Calculated properties

At the DFT (r2SCAN) level, Sr2Rh3PtGa4 (space group P-4m2) (remark: metallic, and in good metals electrons carry most of the heat) shows a Pugh's ductility index (B/G) of 3.10, a vl of 4.30 km s⁻¹, a transverse acoustic velocity of 2.04 km s⁻¹, an average acoustic velocity of 2.30 km s⁻¹, a Debye temp. of 256 K and a minimum lattice thermal conductivity of 0.65 W/(m K).
According to DFT (r2SCAN), LaPtAg (space group Pmma, no. 51) has a number of electrons in occupied 4d states per Ag atom of 9.8 and an EF-referenced center of mass of the occupied Ag 4d partial DOS of -4.86 eV.
According to DFT (r2SCAN), Hf3CoGa3 (space group C2/m, no. 12) has a DOS at EF with SOC of 0.55 per eV per atom.
At the DFT (r2SCAN) level, ScZnGa4 (space group Immm, no. 71) shows a C11 of 141 GPa, a C12 of 58.8 GPa, a C13 of 66.9 GPa, a C22 of 119 GPa, a C23 of 52.0 GPa and a C33 of 115 GPa.
According to DFT (r2SCAN), MgGa2GeN4 (space group I-42m, no. 121) (temperature: 300) has a r2SCAN-BTE phonon thermal conductivity at room temperature, maximised over all directions of 89.52 W/(m K), a κL (avg., isotopically pure, 300 K, r2SCAN-BTE) of 97.15 W/(m K), a 4ph scattering rate Γ_4ph normalised by the total rate for heat-carrying modes at room temperature (BTE with r2SCAN force constants) of 2.3 %, a r2SCAN BTE mean free path Λ50 at 50% thermal conductivity accumulation at room temperature of 315.6 nm, a κ_lat along the a axis at room temperature from the phonon Boltzmann equation in r2SCAN of 89.18 W/(m K) and a phonon thermal conductivity along b at room temperature from r²SCAN Boltzmann transport calculations of 89.18 W/(m K).
According to DFT (r2SCAN), LaGeF (space group Cmcm, no. 63) has a formation energy of -2.51 eV per atom.
According to DFT (r2SCAN), BaTaO2N (space group P4/mmm) has a formation energy of -2.58 eV per atom.
At the DFT (r2SCAN) level, Nb5ZnSb2 (space group I4/mcm, no. 140) shows a principal EFG component Vzz at the Zn site of 1.06 ×10²¹ V/m², a quadrupole asymmetry parameter for zinc of 0.00, a Zn quadrupolar coupling magnitude of 3.14 MHz, a highest zero-field quadrupole resonance frequency of the Zn nuclei of 0.942 MHz, a principal EFG component Vzz at the Sb site of 13.5 ×10²¹ V/m² and a quadrupole asymmetry parameter for antimony of 0.31.
At the DFT (r2SCAN) level, RbLuBeS3 (space group Cmcm, no. 63) shows a distance to the convex hull of 19 meV/atom, a cohesive energy Ec of 4.75 eV per atom and a density ρ of 4.25 g/cm³.
At the DFT (r2SCAN) level, YSc2ZrO (space group P4/mmm, no. 123) shows a Sc–O nearest-neighbor distance of 2.24 Å, an Y–O nearest-neighbor distance of 2.50 Å and an Y–Zr nearest-neighbor distance of 3.16 Å.
At the DFT (r2SCAN) level, HgMn(SeCN)4 (space group I-4, no. 82) shows a C16 of -0.4 GPa.
According to r2SCAN and r2SCAN+rVV10, Si2TeSe3 (space group Cm, no. 8) has a total (electronic + ionic) dielectric constant of 6.5.